Calculated properties

La$_{2}$ZnSnBi$_{3}$ (space group P$\bar{4}$m2)
functional: Meep, on r²SCAN
wire-grid extinction ratio at 248 nm: 24.0 dB
wire-grid transmittance at 248 nm: 50 %

LaP$_{3}$O$_{9}$ (space group C222$_{1}$), compare: mixture
functional: BEEF-vdW against the same mixture relaxed again
energy in BEEF-vdW above the mixture of its competing phases: -14 meV per atom

Mg$_{3}$Se$_{2}$S (space group Cc), interstitial Se
functional: r²SCAN+rVV10 with HSE06 band edges
remark: further charges may be stable
transition level above valence band (+2/0): 0.87 eV
transition level below conduction band (+2/0): 2.98 eV

Al2 Ga1 In1 S6 (space group C2/c)
functional: r²SCAN
elastic constant (C11): 46.8 GPa
elastic constant (C12): 20.4 GPa
elastic constant (C13): 23.3 GPa
elastic constant (C22): 24.7 GPa
elastic constant (C23): 23.5 GPa
elastic constant (C33): 73.3 GPa

ordered Rb$_{0.2}$K$_{0.8}$F (space group C2/m)
functional: HSE06
electron effective mass: 0.53 electron masses

Rb4PoO4 (space group P-1)
functional: r²SCAN
field gradient Vzz (Po): -39.2 ×10²¹ V/m²
field gradient's asymmetry (Po): 0.07

Sr$_{2}$PtSe (space group P4/mmm)
functional: r²SCAN
lowest optical phonon at the zone centre (negative if imaginary): 46.06 cm⁻¹
mean lattice thermal conductivity at 300 K: 5.519 W/(m K)
lattice thermal conductivity across the c axis at 300 K: 5.655 W/(m K)
lattice thermal conductivity along the c axis at 300 K: 5.249 W/(m K)
mean lattice thermal conductivity at 300 K with a single isotope of each element: 5.634 W/(m K)

Ca6Tc2N6H (space group R-3)
functional: r²SCAN
site moments (Tc): 0.10 μB

Mn3WO6 (space group R-3)
functional: HSE06
calculated least direct gap: 2.75 eV

HoSCl (space group Pmmn)
functional: EV93
largest spin moment on one atom: 3.807 μB

Ti$_{4}$AlGeSi$_{6}$ (001) surface (space group P$\bar{1}$)
functional: r²SCAN
adsorption energy of whole N2 in r2SCAN: -0.69 eV

marcasite-type OsP2 (space group Pnnm)
functional: r²SCAN
rms displacement at 298 K (Os, a): 0.045 Å
rms displacement at 298 K (Os, b): 0.043 Å
rms displacement at 298 K (Os, c): 0.042 Å
rms displacement at 298 K (P, a): 0.051 Å
rms displacement at 298 K (P, b): 0.053 Å
rms displacement at 298 K (P, c): 0.058 Å

Ti4AuInN2 (space group P-6m2), Sn incorporated on the In sublattice, sublattice concentration 1/4
functional: SG4
density of states within about 0.4 eV of the Fermi level: 0.522 states/eV per atom

CuPt (space group Pmma)
functional: HSE06
formation energy: -0.16 eV per atom

Hf$_{3}$RuAl$_{3}$Si$_{2}$ (space group P$\bar{6}$2m)
functional: r²SCAN
nearest neighbours (Al–Si): 2.54 Å
nearest neighbours (Ru–Al): 2.54 Å
nearest neighbours (Hf–Ru): 2.77 Å

BaPr$_{2}$ZnO$_{5}$ (space group I4/mcm)
functional: HSE06
remark: 4f levels left out
calculated band gap: 4.48 eV

Pd$_{5}$Ni (101) surface (space group P4/mmm), 10.6 Å film
functional: PBEsol
work function: 4.88 eV

NbO$_{2}$ (space group P2$_{1}$/c)
functional: PBEsol+U
static dielectric constant: 16.4
measured: NbO2 (low-temperature tetragonal, I41/a): static permittivity 17.5 (along c, 298 K, IR reflectance oscillator fit)

Ba$_{3}$Mg$_{6}$Pt$_{3}$Ag$_{2}$Au (space group Fmm2), -3% biaxial strain in the (010) plane
functional: PBEsol
remark: doubtful: the average over energy may be far from the value at the Fermi level itself, and can even change the other way
density of states within about 0.4 eV of the Fermi level: 0.436 states/eV per atom

NpFe$_{4}$Al$_{8}$ (110) surface (space group I4/mmm)
functional: r²SCAN
remark: on (110), nearest to Al
barrier to splitting adsorbed H2O in r2SCAN: 0.59 eV
barrier to splitting gaseous H2O in r2SCAN: 0.13 eV
energy of H2O's fragments side by side in r2SCAN: -1.32 eV
transition-state energy for splitting H2O in r2SCAN: 0.135 eV

Sr2ScAlSe5 (space group Cmc21)
functional: r²SCAN+rVV10
quadrupole coupling size (Al): 5.12 MHz
highest NQR line (Al): 1.40 MHz

Mn$_{5}$Al (space group Cmmm)
functional: r²SCAN
shear modulus: 64.1 GPa
Young's modulus: 149 GPa
Poisson ratio: 0.16
density: 6.05 g/cm³
hydrostatic bulk modulus: 74.1 GPa
universal anisotropy index: 1.9

Sb$_{3}$PoO$_{9}$ (space group Cmcm)
functional: r²SCAN shifted to the HSE06 gap
refractive index at 589 nm (along a): 2.65
refractive index at 589 nm (along b): 2.60
refractive index at 589 nm (along c): 3.02

aluminum arsenide (110) (F$\bar{4}$3m) grown on silica(100) (P4$_{1}$2$_{1}$2)
functional: r²SCAN+rVV10 with HSE06 band edges
valence offset (film less substrate): 2.65 eV
conduction offset (film less substrate): -2.92 eV